Simulation summary

Pb₅Sn₂Se₇ (space group #71), ordered Immm structure with 48% unlike-atom pairs / GFN1-xTB (tight binding) / V/N 25 Å^3/atom
Ac₃SbN₂ (space group #63) / r2SCAN+rVV10 / 6d-projected electron count per Ac site in the occupied bands 1.6 / band center ε_6d − E_VBM of occupied Ac states -2.12 eV / 5f-projected electron count per Ac site in the occupied bands 0.4 / band center ε_5f − E_VBM of occupied Ac states -1.94 eV / 5s-projected electron count per Sb site in the occupied bands 1.6 / band center ε_5s − E_VBM of occupied Sb states -7.78 eV